r²SCAN+rVV10 predicts that Ca2ZnN2(001) [I4/mmm] covered by Sb2TeSe2(0001) [R3m] has a work of separation of 0.58 J/m², a shortest distance across of 3.26 Å and an interface dipole of 2.04 eV.
vdW-DF2 predicts that an Au2Nb3(110) slab (I4/mmm) (thickness t = 7.2 Å) has a work function of 4.90 eV.
DFT (r2SCAN) predicts that Hf2ReZn (Fm-3m) has a shear modulus of 69 GPa and a Young's modulus of 183 GPa.
DFT (r2SCAN) gives AgAu3La4 (Pm) a mean Bader basin volume (La) of 24.6 Å³, a mean Bader basin volume (Ag) of 28.9 Å³ and a mean Bader basin volume (Au) of 31.8 Å³.
DFT (r2SCAN) predicts that Cr2W (Fd-3m) has a states at the Fermi level per eV per atom of its element (W 5d) of 1.43 and a states at the Fermi level per eV per atom of its element (Cr 3d) of 1.17.
r²SCAN+rVV10 gives PtSbSr (P6_3/mmc) a theoretical band gap with spin-orbit coupling of 0.00 eV.
r²SCAN with HSE06 band edges gives a substitutional Ru impurity at the Ga site in ZB AsGa a transition level above valence band (+1/0) of 0.56 eV and a transition level below conduction band (+1/0) of 0.79 eV.
r²SCAN+rVV10 shifted to the HSE06 gap gives Br6Cu5Li (P3m1) a refractive index at 589 nm (across c) of 2.08 and a refractive index at 589 nm (along c) of 2.11.